Calculated properties

compound, space group, theory, "unit-cell volume (hexagonal axes, Z = 3) [Å³]"
InBNP, R3m, LDA, 160.3